Computed values

According to r2SCAN+U, orthorhombic GaFeCa2O5 [Pnma] (300 K) has a cubic anharmonic force as a percentage of the harmonic force at classical thermal displacements of 17, a four-phonon percentage of the total scattering rate of heat-carrying phonons of 8 and a percentage of κ_lat carried by phonon coherences of 23. According to the bands' velocities (r2SCAN, with PBEsol's spin-orbit correction), Ta4C3 [R3m] has an ωp (r2SCAN + SOC correction, if any) of 1.84 eV. According to r²SCAN, tetragonal MgCa2GeN [P4/mmm] has a near-Fermi-level density of states (DOS, window half-width ≈ 0.2 eV) of 0.409 states/eV per atom, a Hill shear modulus of 49.61 GPa, a polycrystalline Young's modulus (Hill) of 119.3 GPa, a C11 of 123.4 GPa, a C12 of 16.21 GPa and a C13 of 48.32 GPa. At the r2SCAN+rVV10 level, trigonal AlSiSe3 [P-31m] (300 K) shows a cutoff frequency for 50% of the phonon heat transport in 100 nm grains of 66 cm^-1 and a cutoff frequency for 90% of the phonon heat transport in 100 nm grains of 123 cm^-1. According to r²SCAN, Mg4Cu2Ga3 [C2/m] has a bare plasma frequency ωpl of 5.74 eV, a root mean square (RMS) electron velocity on the Fermi surface of 8.72 ×10⁵ m/s, a product of resistivity and mean free path of 13.9 ×10⁻¹⁶ Ω m², a smallest principal plasma frequency of 5.03 eV, a highest plasma frequency ωp in any direction of 6.43 eV and a ρλ product along the best axis of 11.7 ×10⁻¹⁶ Ω m². According to r2SCAN+rVV10, orthorhombic GaIn2YN4 [Pmm2] has a cell volume per atom of 14.9 A^3/atom. According to r²SCAN, orthorhombic anhydrous zinc sulfate [Cmcm] has an unsigned quadrupole coupling constant (QCC) of S of 1.24 MHz and a highest ν_NQR(S) of 0.654 MHz. According to r²SCAN, orthorhombic BiPbTl [Cmc21] has a shear elastic modulus of 8 GPa and an elastic modulus (E) of 21 GPa. According to r²SCAN, Mn5FeGe3 [P63/mcm] (remark: the magnetic order is undecided) has a net spin moment of 0.00 μ_B/atom. At the r2SCAN with HSE06 band edges level, the V_{Be} defect in tetragonal Be2Na4K2O5 [P42/mnm] (in the growth limit that most favours this defect) shows a defect formation energy ΔHD,q (q = +2, EF = EV) of 0.61 eV, a defect formation energy ΔHD,q (q = +1, EF = EV) of 1.18 eV, a defect formation energy ΔHD,q (q = -1, EF = EV) of 3.46 eV and a defect formation energy ΔHD,q (q = -2, EF = EV) of 6.47 eV. At the GGA-PBEsol level, trigonal In2ZrHf3C2 [P-3m1] (P-3m1 site ordering, fraction of unlike pairs = 17%) shows a ΔHf of -0.79 eV per atom. At the r2SCAN with HSE06 band edges level, ZrB12/Si (110) (remark: this method failed its lab check) shows an electron barrier height of 0.43 eV and a hole barrier height of 0.69 eV.